Calculated properties

Calculations on MgHfZnCd (Cm, monoclinic) with GGA-PBEsol yield a unit-cell volume of 598.7 Å³ and a number of atoms in the cell of 32.
Calculations on Co₃Ni (P4/mmm, tetragonal) with GGA-PBEsol yield a conventional cell volume (Z = 1) of 41.49 Å³.
With LDA, we obtain for Al₂TeSe (R3m, rhombohedral) a volume of the unit cell (hexagonal axes) of 320.9 Å³ and a number of formula units Z of 3.
Calculations on Gd5H7S4 (R3m) with GGA-PBE yield a unit-cell volume (hexagonal axes, Z = 3) of 685.4 Å³.
With GFN1-xTB (tight binding), we obtain for Bi2Te3 (R-3m) a unit-cell volume (hexagonal axes, Z = 3) of 459.2 Å³.
With PBE+U, we obtain for BeZnS₂ (R3m, rhombohedral) a conventional cell volume (hexagonal axes, Z = 3) of 208.4 Å³.
Calculations on Hg4Zn2Se5Te (P3m1) with BEEF-vdW yield a conventional cell volume (12 atoms) of 363.1 Å³ and a volume per atom of 30.26 Å³.
Calculations on PdNi₂AuIn₂ (Cmmm, orthorhombic) with GGA-PBEsol yield a unit-cell volume (12 atoms) of 208.5 Å³.
With r²SCAN, we obtain for V2O5 (Pmc21) a unit-cell volume of 418.9 Å³, a number of atoms in the cell of 28 and a volume per atom of 14.96 Å³.
Calculations on VMoMn (I4mm, tetragonal) with r²SCAN yield a volume of the unit cell of 85.20 Å³, a number of atoms in the cell of 6 and a volume per atom of 14.20 Å³.
With MACE-MPA-0 (machine-learned potential), we obtain for Na₃AlCSe (Ima2, orthorhombic) a volume of the conventional unit cell of 489.0 Å³, a number of atoms in the cell of 24 and a volume per atom of 20.37 Å³.
Calculations on Ga₄N₃P (R3m, rhombohedral) with r²SCAN yield a unit cell volume (hexagonal axes) of 321.2 Å³, a number of atoms in the cell of 24 and a volume per atom of 13.38 Å³.
With revPBE+D3, we obtain for L12 TaRh₃ (Pm3̄m, cubic) a conventional cell volume (4 atoms) of 56.60 Å³ and a volume per atom of 14.15 Å³.
With r²SCAN, we obtain for La₄O₄TeSe (P3̄m1, trigonal) a unit-cell volume of 217.2 Å³ and a number of atoms in the cell of 10.
Calculations on VRu₃ (Pm3̄m, cubic) with PBEsol+SOC yield a unit cell volume of 53.06 Å³ and a number of atoms in the cell of 4.
With r2SCAN+rVV10, we obtain for β-gallium nitride a volume of the unit cell (Z = 4) of 90.40 Å³.